Calculated properties

HgSn in Pm$\bar{3}$m, cubic / HSE03 / volume of the conventional unit cell: 51.94 Å³ / number of formula units Z: 1
BiGa$_{2}$S$_{4}$ in P4/nnc, tetragonal / r2SCANh / volume of the unit cell (Z = 4): 696.1 Å³ / volume per atom: 24.86 Å³
Na$_{2}$CuO$_{2}$ in Cmc2$_{1}$, orthorhombic / r²SCAN / volume of the unit cell (20 atoms): 241.2 Å³
Pt$_{2}$CuAl in Fm$\bar{3}$m, cubic / PET-OMAD-S (machine-learned potential) / cell volume (Z = 4): 217.4 Å³
BaPtZn in P6$_{3}$/mmc, hexagonal / r²SCAN / volume of the unit cell (6 atoms): 156.4 Å³
Co$_{3}$RuNi$_{4}$Si$_{4}$ in Pm, monoclinic / PBEsol / unit cell volume (12 atoms): 130.2 Å³
VRu$_{2}$Zn in Fm$\bar{3}$m, cubic / MACE-MPA-0 (machine-learned potential) / unit cell volume (16 atoms): 218.4 Å³ / volume per atom: 13.65 Å³
BaCa in P6$_{3}$/mmc, hexagonal / WC / unit-cell volume: 193.5 Å³ / number of formula units Z: 2